DFT results

DFT (r2SCAN) run on Ac₄CIIrTe (space group No. 156) finished: unit cell volume = 264.8 Å³, number of formula units Z = 1, volume per atom = 33.10 Å³
optB86b-vdW+U run on AuEuGe (space group No. 187) finished: unit cell volume = 69.78 Å³, number of formula units Z = 1, volume per atom = 23.26 Å³
DFT (PBE) run on lanthanum gallium oxide (LaGaO₃) (space group No. 140) finished: unit cell volume (20 atoms) = 244.7 Å³
PBE+D3(BJ) run on titanium(IV) sulfide (TiS₂) (space group No. 164) finished: unit cell volume (Z = 1) = 53.78 Å³